Simulation summary

NiAs-type SnCu / HSE03 / conventional cell volume (Z = 2) 75.96 Å³
C₇H₆Cl₂N₂O [No. 14] / r2SCAN+rVV10 / cell volume (Z = 4) 810.0 Å³
γ-ZrNiH₃ / r²SCAN / cell volume (20 atoms) 157.6 Å³
Au3In [Pmmn] / PBEsol / unit cell volume 143.2 Å³ / number of formula units Z 2
scandium tantalum ruthenium silicide ScTaRu₂Si₂ [No. 31] / PET-OMat-S (machine-learned potential) / unit cell volume (12 atoms) 185.0 Å³ / volume per atom 15.42 Å³
lead cadmium tin sulfide Pb₂CdSnS₄ [No. 99] / PET-OMat-S (machine-learned potential) / conventional cell volume (Z = 1) 202.0 Å³
calcium nickel oxide CaNi₃O₄ [No. 223] / r2SCAN+U / conventional cell volume 157.8 Å³ / number of formula units Z 2
Hf2ZrC2N [P-3m1] / PET-OMat-S (machine-learned potential) / volume of the unit cell 74.73 Å³ / number of formula units Z 1 / volume per atom 12.45 Å³
intermetallic Ca₅PdAu₄ [No. 123] / PBEsol / conventional cell volume (Z = 1) 223.1 Å³ / volume per atom 22.31 Å³
CdZnSnO4 [Pmc21] / MACE-MPA-0+D3(BJ) (machine-learned potential) (remark: doubtful: it relaxed to a cell whose proportions differ from the given one's by over 8%) / volume of the unit cell 169.3 Å³ / number of atoms in the cell 14
scheelite-type LuVO₄ [No. 88] / r²SCAN / unit cell volume (Z = 4) 271.4 Å³ / volume per atom 11.31 Å³
manganese aluminum silicide Mn₅AlSi₄ [No. 123] / PBEsol (remark: doubtful: it relaxed to a cell whose proportions differ from the given one's by over 8%) / unit cell volume 110.0 Å³ / number of atoms in the cell 10 / volume per atom 11.00 Å³
NaCdPTe₄ [No. 82] / MACE-MPA-0 (machine-learned potential) / conventional cell volume (Z = 2) 548.4 Å³ / volume per atom 39.17 Å³
intermetallic RuPtZnAl [No. 216] / HISS / volume of the conventional unit cell (16 atoms) 214.4 Å³
iridium tungsten oxide Ir₂WO₆ [No. 60] / B3LYP / volume of the conventional unit cell 398.2 Å³ / number of atoms in the cell 36
cesium selenide Cs₂Se [No. 43] / PBEsol / cell volume V 1098 Å³ / number of atoms in the cell 24